DFT results

When FrAmS2 [R-3m] is calculated with r²SCAN+rVV10, the mean interband ε2 from 800 to 2500 nm is 1.6. When AuNiAs<sub>4</sub> [P2<sub>1</sub>/c] is calculated with r²SCAN, the mean interband ε2 from 800 to 2500 nm is 25.